Calculated properties

Q: What does r2SCAN give for Ba4ZrNb9O18 (I4/mmm)?
A: The unit cell volume (64 atoms) is 865.3 Å³.

Task: estimate the PBEsol result for wurtzite InP (P63mc).
Answer: unit cell volume 101.0 Å³ and number of atoms in the cell 4

Task: estimate the r2SCAN result for Ge3Sn2S2Te3 (R3m).
Answer: unit cell volume (hexagonal axes) 808.3 Å³ and number of formula units Z 3

Q: What does r2SCAN give for Li4BaZn (P-6m2)?
A: The unit cell volume is 154.7 Å³ and the number of formula units Z is 1.

Task: estimate the r2SCAN result for HgGe(BO3)2 (R-3).
Answer: unit cell volume (hexagonal axes) 301.2 Å³ and number of atoms in the cell 30

Task: estimate the GFN1-xTB (tight binding) result for hexagonal InN.
Answer: unit cell volume 69.66 Å³ and number of formula units Z 2

Task: estimate the r2SCAN+SOC result for NbWC (P4/nmm).
Answer: unit cell volume (6 atoms) 78.60 Å³

Q: What does PET-OMAD-S (machine-learned potential) give for CaZnGa2 (R-3m)?
A: The unit cell volume (hexagonal axes) is 244.6 Å³ and the number of atoms in the cell is 12.